Computed values

TaV2Sn (P4/mmm, tetragonal) / DFT (r2SCAN) / ε″ (interband, 0.5 eV) 41 / ε″ (interband, 0.75 eV) 23 / ε″ (interband, 1 eV) 31 / ε″ (interband, 1.25 eV) 25 / ε″ (interband, 1.5 eV) 31 / ε″ (interband, 2 eV) 30